1. Cs3GaICl5 (#216): GGA-PBE total magnetization per formula unit 0.00 μ_B
2. TlGeSe3 (#144): r²SCAN total magnetization per formula unit 0.00 μ_B
3. Sr5Cu2O8 (#139): r2SCAN+U total magnetization per formula unit 0.00 μ_B
4. Er2FeCo2 (#71): r²SCAN (remark: 4f moments left out) total magnetization per formula unit 0.00 μ_B
5. P2O5 (#4): r2SCAN+rVV10 total magnetization per formula unit 0.00 μ_B
6. Mn2CoGa (#123): MS2 total magnetization per formula unit 8.04 μ_B
7. SrSb2Te4 (Pnma): r2SCAN+rVV10 total magnetization per formula unit 0.00 μ_B
8. Ce4Si3S12 (#161): r²SCAN total magnetization per formula unit 4.00 μ_B